Computed values

Calculations on PtVSi (P-62m) with PET-OMat-S (machine-learned potential) (remark: not the ground state) yield a unit cell volume of 130.5 Å³ and a number of formula units Z of 3. With r²SCAN+rVV10, we obtain for Ba2NI (R-3m) a unit cell volume (hexagonal axes) of 375.2 Å³ and a number of formula units Z of 3. Calculations on Rh2FeTi3 (P4/mmm) with HSE06 yield a unit cell volume (Z = 1) of 84.09 Å³. With r2SCAN, we obtain for A-type Y2O3 (P-3m1) a unit cell volume of 67.71 Å³ and a number of atoms in the cell of 5. With r2SCAN, we obtain for AuNaO2 (C2/m) a unit cell volume of 106.7 Å³ and a number of atoms in the cell of 8. With r2SCAN, we obtain for SnPd2Zr2Ge (Pm) a unit cell volume (24 atoms) of 487.9 Å³. With r2SCAN, we obtain for In3Sr2Ba (P4/mmm) a unit cell volume of 210.7 Å³ and a number of atoms in the cell of 6. Calculations on Co2VGe (Fm-3m) with r2SCAN yield a unit cell volume of 187.5 Å³ and a number of atoms in the cell of 16. With r²SCAN+rVV10, we obtain for SnMgBaS4 (I222) a unit cell volume (14 atoms) of 381.9 Å³ and a volume per atom of 27.28 Å³. With r²SCAN+rVV10, we obtain for Li2MgSiTe3Se (Cm) a unit cell volume (16 atoms) of 448.0 Å³. Calculations on ZrHfS2 (P-6m2) with r2SCAN yield a unit cell volume (4 atoms) of 70.04 Å³ and a volume per atom of 17.51 Å³. With LDA, we obtain for LaCaSrBaTe4 (P2/m) a unit cell volume (8 atoms) of 271.2 Å³. Calculations on Ni2YbP2 (I4/mmm) with r2SCAN yield a unit cell volume of 137.1 Å³ and a number of formula units Z of 2. Calculations on AlYScN3 (P3m1) with PBE yield a unit cell volume (Z = 1) of 69.08 Å³ and a volume per atom of 11.51 Å³. Calculations on GaCd2CuS4 (Cm) with HSE06 yield a unit cell volume (Z = 2) of 357.1 Å³. Calculations on Ag4Au3 (C2/m) with PBEsol yield a unit cell volume (Z = 2) of 240.5 Å³. With PBEsol, we obtain for CoIrLa6 (P-1) a unit cell volume (Z = 1) of 258.3 Å³. Calculations on RhBa4SbO8 (Cmmm) with r2SCAN yield a unit cell volume (Z = 2) of 442.1 Å³. Calculations on AgW2 (P-3m1) with EAM (force field) yield a unit cell volume (3 atoms) of 50.92 Å³ and a volume per atom of 16.97 Å³. Calculations on Nb3TiO8 (Pmmm) with PBEsol yield a unit cell volume of 136.4 Å³ and a number of atoms in the cell of 12. With r2SCAN, we obtain for Sc3HfGa2C2 (P3m1) a unit cell volume of 135.1 Å³, a number of formula units Z of 1 and a volume per atom of 16.89 Å³. Calculations on BAs (P63/mmc) with GFN1-xTB (tight binding) yield a unit cell volume of 68.41 Å³, a number of atoms in the cell of 4 and a volume per atom of 17.10 Å³. With r2SCAN, we obtain for CuZnGa (F-43m) a unit cell volume (12 atoms) of 186.0 Å³ and a volume per atom of 15.50 Å³. Calculations on SiSn (I-4m2) with PET-OMAD-S (machine-learned potential) yield a unit cell volume of 84.37 Å³ and a number of atoms in the cell of 4.